DFT results

Crystal	Space group	Functional	Remark	Net magnetic moment [μB/formula unit]
Mo5SiB2	#140	r2SCAN	-	0.00
Mn3InC	#221	PBEsol	other calculations of this phase find no net moment	4.29
Cr2Ni9Al	P4/mmm	r2SCAN	-	3.49
GdFe2Ge2	#139	PBEsol	doubtful: the run may have ended in a false, metastable or unconverged electronic or spin state	6.46
TiRh4SnBi2	#139	r2SCAN	-	0.00
β-ZnP2O6	-	HSE06	-	0.00
La4Os4Fe2O19	#23	PBE+U	another spin order may be lower	8.53
Si2S5	#1	r2SCAN+rVV10	-	0.00